DFT results

monoclinic Cu₂ZnGeTeS₃ (Cm) by r²SCAN → lattice thermal conductivity along a at 300 K by the Boltzmann equation in r2SCAN 7.29 W/(m K), lattice thermal conductivity along b at 300 K by the Boltzmann equation in r2SCAN 5.82 W/(m K), lattice thermal conductivity along c at 300 K by the Boltzmann equation in r2SCAN 6.60 W/(m K), free path beyond which half of the heat is carried at 300 K by the Boltzmann equation in r2SCAN 132.4 nm, mean lattice thermal conductivity with one isotope of each element at 300 K by the Boltzmann equation in r2SCAN 6.58 W/(m K), share of the heat-carrying phonons' scattering that is by four-phonon collisions at 300 K by the Boltzmann equation in r2SCAN 13.0 %
24R-carborundum (R3m) by r²SCAN → lattice thermal conductivity along a at 300 K by the Boltzmann equation in r2SCAN 412.28 W/(m K), lattice thermal conductivity along b at 300 K by the Boltzmann equation in r2SCAN 412.28 W/(m K), lattice thermal conductivity along c at 300 K by the Boltzmann equation in r2SCAN 307.12 W/(m K), free path beyond which half of the heat is carried at 300 K by the Boltzmann equation in r2SCAN 621.0 nm, mean lattice thermal conductivity with one isotope of each element at 300 K by the Boltzmann equation in r2SCAN 424.15 W/(m K), share of the heat-carrying phonons' scattering that is by four-phonon collisions at 300 K by the Boltzmann equation in r2SCAN 1.0 % [lab value: SiC (4H, P63mc): thermal conductivity 345 W/(m K) (single crystal, along c, 300 K, semi-insulating); SiC (6H, P63mc): thermal conductivity 4.9 W/(cm K) (in the basal plane, 298 K)]